Calculated properties

In2PbI3Cl3 (P1) by LDA (remark: doubtful: it includes the strain energy of another functional's geometry) -> In2PbI6–In2PbCl6 mixing energy (R3 endmembers as reference) 22.26 meV per atom